Simulation summary

We ran DFT (r2SCAN) on Na2CoSe2 (space group Ibam, No. 72) and found that its EFG tensor eigenvalue V_zz for Na is -0.56 ×10²¹ V/m², its asymmetry parameter of the electric field gradient at Na is 0.42, its Na quadrupolar coupling constant C_Q (absolute value) is 1.40 MHz, its highest zero-field quadrupole resonance frequency of the Na nuclei is 0.721 MHz, its EFG tensor eigenvalue V_zz for Co is 0.49 ×10²¹ V/m² and its asymmetry parameter of the electric field gradient at Co is 0.29.
When YNi2GaSi (space group P4/nmm, No. 129) is calculated with DFT (r2SCAN), the EFG tensor eigenvalue V_zz for Si is -0.42 ×10²¹ V/m² and the asymmetry parameter of the electric field gradient at Si is 0.00.
When YNbSn (space group P4/nmm, No. 129) is calculated with DFT (r2SCAN), the EFG tensor eigenvalue V_zz for Sn is -1.83 ×10²¹ V/m² and the asymmetry parameter of the electric field gradient at Sn is 0.00.
When K2NaInCl4 (space group P2/m) is calculated with r2SCAN+rVV10, the EFG tensor eigenvalue V_zz for Na is 0.18 ×10²¹ V/m², the asymmetry parameter of the electric field gradient at Na is 0.45, the Na quadrupolar coupling constant C_Q (absolute value) is 0.452 MHz, the highest zero-field quadrupole resonance frequency of the Na nuclei is 0.234 MHz, the EFG tensor eigenvalue V_zz for In is -1.40 ×10²¹ V/m² and the asymmetry parameter of the electric field gradient at In is 0.38.
We ran r2SCAN+U on Ca2CuWO6 (space group P2_1/c, No. 14) and found that its EFG tensor eigenvalue V_zz for Ca is -2.34 ×10²¹ V/m², its asymmetry parameter of the electric field gradient at Ca is 0.59, its Ca quadrupolar coupling constant C_Q (absolute value) is 2.31 MHz, its highest zero-field quadrupole resonance frequency of the Ca nuclei is 0.477 MHz, its EFG tensor eigenvalue V_zz for Cu is 22.7 ×10²¹ V/m² and its asymmetry parameter of the electric field gradient at Cu is 0.02.
We ran DFT (r2SCAN) on YFe6Al6 (space group Immm, No. 71) and found that its EFG tensor eigenvalue V_zz for Y is -3.28 ×10²¹ V/m² and its asymmetry parameter of the electric field gradient at Y is 0.12.
When Li2YInBr6 (space group R3, No. 146) is calculated with r2SCAN+rVV10, the EFG tensor eigenvalue V_zz for Y is 0.62 ×10²¹ V/m², the asymmetry parameter of the electric field gradient at Y is 0.00, the EFG tensor eigenvalue V_zz for In is 3.32 ×10²¹ V/m², the asymmetry parameter of the electric field gradient at In is 0.00, the In quadrupolar coupling constant C_Q (absolute value) is 62.1 MHz and the highest zero-field quadrupole resonance frequency of the In nuclei is 10.3 MHz.
When La2Cu3AgAs4 (space group P-4m2) is calculated with DFT (r2SCAN), the EFG tensor eigenvalue V_zz for La is 0.72 ×10²¹ V/m², the asymmetry parameter of the electric field gradient at La is 0.08, the La quadrupolar coupling constant C_Q (absolute value) is 3.59 MHz, the highest zero-field quadrupole resonance frequency of the La nuclei is 0.770 MHz, the EFG tensor eigenvalue V_zz for Ag is -0.32 ×10²¹ V/m² and the asymmetry parameter of the electric field gradient at Ag is 0.00.
We ran DFT (r2SCAN) on K2Pb(SO4)2 (space group R-3m) and found that its EFG tensor eigenvalue V_zz for K is -0.37 ×10²¹ V/m², its asymmetry parameter of the electric field gradient at K is 0.00, its K quadrupolar coupling constant C_Q (absolute value) is 0.536 MHz, its highest zero-field quadrupole resonance frequency of the K nuclei is 0.268 MHz, its EFG tensor eigenvalue V_zz for Pb is -15.9 ×10²¹ V/m² and its asymmetry parameter of the electric field gradient at Pb is 0.00.
We ran DFT (r2SCAN) on AgF2 (space group I4/mcm, No. 140) and found that its EFG tensor eigenvalue V_zz for F is 18.0 ×10²¹ V/m² and its asymmetry parameter of the electric field gradient at F is 0.25.
We ran r2SCAN+U on Mn3O4 (space group I41/a) and found that its EFG tensor eigenvalue V_zz for O is -4.33 ×10²¹ V/m², its asymmetry parameter of the electric field gradient at O is 0.25, its O quadrupolar coupling constant C_Q (absolute value) is 2.68 MHz and its highest zero-field quadrupole resonance frequency of the O nuclei is 0.795 MHz.
When Cu2InSe2S (space group Cc, No. 9) is calculated with DFT (r2SCAN), the EFG tensor eigenvalue V_zz for In is -3.67 ×10²¹ V/m², the asymmetry parameter of the electric field gradient at In is 0.95, the In quadrupolar coupling constant C_Q (absolute value) is 68.5 MHz, the highest zero-field quadrupole resonance frequency of the In nuclei is 10.5 MHz, the EFG tensor eigenvalue V_zz for S is -4.93 ×10²¹ V/m² and the asymmetry parameter of the electric field gradient at S is 0.64.
When Ba3Ni (space group Cmcm) is calculated with r2SCAN+rVV10, the EFG tensor eigenvalue V_zz for Ni is -5.03 ×10²¹ V/m², the asymmetry parameter of the electric field gradient at Ni is 0.41, the Ni quadrupolar coupling constant C_Q (absolute value) is 19.7 MHz and the highest zero-field quadrupole resonance frequency of the Ni nuclei is 10.1 MHz.
We ran DFT (r2SCAN) on PdPtB (space group Pmn2_1, No. 31) and found that its EFG tensor eigenvalue V_zz for Pd is -5.66 ×10²¹ V/m², its asymmetry parameter of the electric field gradient at Pd is 0.84, its Pd quadrupolar coupling constant C_Q (absolute value) is 90.3 MHz, its highest zero-field quadrupole resonance frequency of the Pd nuclei is 24.5 MHz, its EFG tensor eigenvalue V_zz for B is -0.47 ×10²¹ V/m² and its asymmetry parameter of the electric field gradient at B is 0.99.
When C6H13Cl2NO5 (space group P21) is calculated with r2SCAN+rVV10, the EFG tensor eigenvalue V_zz for N is 2.37 ×10²¹ V/m², the asymmetry parameter of the electric field gradient at N is 0.09, the N quadrupolar coupling constant C_Q (absolute value) is 1.17 MHz and the highest zero-field quadrupole resonance frequency of the N nuclei is 0.906 MHz.
When W2MoTe2Se4 (space group P3m1, No. 156) is calculated with r2SCAN+rVV10, the EFG tensor eigenvalue V_zz for Mo is -3.36 ×10²¹ V/m², the asymmetry parameter of the electric field gradient at Mo is 0.00, the Mo quadrupolar coupling constant C_Q (absolute value) is 1.79 MHz and the highest zero-field quadrupole resonance frequency of the Mo nuclei is 0.537 MHz.
When PrPd2As2 (space group I4/mmm) is calculated with DFT (r2SCAN), the EFG tensor eigenvalue V_zz for As is 15.1 ×10²¹ V/m², the asymmetry parameter of the electric field gradient at As is 0.00, the As quadrupolar coupling constant C_Q (absolute value) is 114 MHz and the highest zero-field quadrupole resonance frequency of the As nuclei is 56.8 MHz.
When Cs3KMg2F9 (space group P-3m1, No. 164) is calculated with DFT (r2SCAN), the EFG tensor eigenvalue V_zz for K is -1.59 ×10²¹ V/m², the asymmetry parameter of the electric field gradient at K is 0.00, the K quadrupolar coupling constant C_Q (absolute value) is 2.32 MHz, the highest zero-field quadrupole resonance frequency of the K nuclei is 1.16 MHz, the EFG tensor eigenvalue V_zz for Mg is 0.19 ×10²¹ V/m² and the asymmetry parameter of the electric field gradient at Mg is 0.00.
We ran DFT (r2SCAN) on NbV2Ga2 (space group C2/m, No. 12) and found that its EFG tensor eigenvalue V_zz for Nb is 9.55 ×10²¹ V/m², its asymmetry parameter of the electric field gradient at Nb is 0.36, its Nb quadrupolar coupling constant C_Q (absolute value) is 73.9 MHz, its highest zero-field quadrupole resonance frequency of the Nb nuclei is 12.2 MHz, its EFG tensor eigenvalue V_zz for V is -1.16 ×10²¹ V/m² and its asymmetry parameter of the electric field gradient at V is 0.64.
When Ag3SeF8 (space group C222) is calculated with DFT (r2SCAN), the EFG tensor eigenvalue V_zz for Se is 3.40 ×10²¹ V/m² and the asymmetry parameter of the electric field gradient at Se is 0.06.
When YAu2In3 (space group Pmc2_1, No. 26) is calculated with DFT (r2SCAN), the EFG tensor eigenvalue V_zz for Y is 3.99 ×10²¹ V/m² and the asymmetry parameter of the electric field gradient at Y is 0.37.
We ran DFT (r2SCAN) on ZrMn6Fe6 (space group Cm, No. 8) and found that its EFG tensor eigenvalue V_zz for Zr is -5.12 ×10²¹ V/m², its asymmetry parameter of the electric field gradient at Zr is 0.16, its Zr quadrupolar coupling constant C_Q (absolute value) is 21.8 MHz and its highest zero-field quadrupole resonance frequency of the Zr nuclei is 6.50 MHz.
We ran r2SCAN+U on Li2PuF6 (space group P-31m, No. 162) and found that its EFG tensor eigenvalue V_zz for Li is -0.023 ×10²¹ V/m², its asymmetry parameter of the electric field gradient at Li is 0.00, its Li quadrupolar coupling constant C_Q (absolute value) is 0.022 MHz, its highest zero-field quadrupole resonance frequency of the Li nuclei is 0.011 MHz, its EFG tensor eigenvalue V_zz for F is 4.52 ×10²¹ V/m² and its asymmetry parameter of the electric field gradient at F is 0.16.
We ran DFT (r2SCAN) on Ba3Sb2(PO4)4 (space group C2/c, No. 15) and found that its EFG tensor eigenvalue V_zz for Sb is -34.3 ×10²¹ V/m², its asymmetry parameter of the electric field gradient at Sb is 0.20, its Sb quadrupolar coupling constant C_Q (absolute value) is 450 MHz and its highest zero-field quadrupole resonance frequency of the Sb nuclei is 134 MHz.
We ran DFT (r2SCAN) on Hf2AlSi3 (space group Amm2) and found that its EFG tensor eigenvalue V_zz for Al is -1.61 ×10²¹ V/m², its asymmetry parameter of the electric field gradient at Al is 0.02, its Al quadrupolar coupling constant C_Q (absolute value) is 5.70 MHz and its highest zero-field quadrupole resonance frequency of the Al nuclei is 1.71 MHz.
When La4SiPBr2 (space group P2/m, No. 10) is calculated with r2SCAN+rVV10, the EFG tensor eigenvalue V_zz for Si is 0.97 ×10²¹ V/m², the asymmetry parameter of the electric field gradient at Si is 0.07, the EFG tensor eigenvalue V_zz for P is 1.32 ×10²¹ V/m² and the asymmetry parameter of the electric field gradient at P is 0.24.
When ordered Nb3In0.5Al0.5 (space group Pm-3, No. 200) is calculated with DFT (r2SCAN), the EFG tensor eigenvalue V_zz for Nb is 12.5 ×10²¹ V/m², the asymmetry parameter of the electric field gradient at Nb is 0.32, the Nb quadrupolar coupling constant C_Q (absolute value) is 96.8 MHz, the highest zero-field quadrupole resonance frequency of the Nb nuclei is 16.0 MHz, the EFG tensor eigenvalue V_zz for In is 0.00 ×10²¹ V/m² and the EFG tensor eigenvalue V_zz for Al is 0.00 ×10²¹ V/m².
We ran DFT (r2SCAN) on FeIr2Pt (space group I-4m2, No. 119) and found that its EFG tensor eigenvalue V_zz for Fe is -1.00 ×10²¹ V/m² and its asymmetry parameter of the electric field gradient at Fe is 0.00.
We ran DFT (r2SCAN) on ZnF3 (space group R-3c, No. 167) and found that its EFG tensor eigenvalue V_zz for Zn is -0.40 ×10²¹ V/m², its asymmetry parameter of the electric field gradient at Zn is 0.00, its Zn quadrupolar coupling constant C_Q (absolute value) is 1.18 MHz, its highest zero-field quadrupole resonance frequency of the Zn nuclei is 0.353 MHz, its EFG tensor eigenvalue V_zz for F is 19.9 ×10²¹ V/m² and its asymmetry parameter of the electric field gradient at F is 0.32.
When rutile ZnF2 is calculated with DFT (r2SCAN), the EFG tensor eigenvalue V_zz for Zn is 2.05 ×10²¹ V/m², the asymmetry parameter of the electric field gradient at Zn is 0.09, the Zn quadrupolar coupling constant C_Q (absolute value) is 6.04 MHz, the highest zero-field quadrupole resonance frequency of the Zn nuclei is 1.81 MHz, the EFG tensor eigenvalue V_zz for F is -8.39 ×10²¹ V/m² and the asymmetry parameter of the electric field gradient at F is 0.40.
When BaPb(SO4)2 (space group Pmc21) is calculated with DFT (r2SCAN), the EFG tensor eigenvalue V_zz for Ba is -9.66 ×10²¹ V/m², the asymmetry parameter of the electric field gradient at Ba is 0.24, the Ba quadrupolar coupling constant C_Q (absolute value) is 55.1 MHz, the highest zero-field quadrupole resonance frequency of the Ba nuclei is 27.8 MHz, the EFG tensor eigenvalue V_zz for Pb is -3.86 ×10²¹ V/m² and the asymmetry parameter of the electric field gradient at Pb is 0.77.
When Mn4Ni15Sb (space group P4/mmm, No. 123) is calculated with DFT (r2SCAN), the EFG tensor eigenvalue V_zz for Sb is 4.18 ×10²¹ V/m², the asymmetry parameter of the electric field gradient at Sb is 0.00, the Sb quadrupolar coupling constant C_Q (absolute value) is 54.9 MHz and the highest zero-field quadrupole resonance frequency of the Sb nuclei is 16.5 MHz.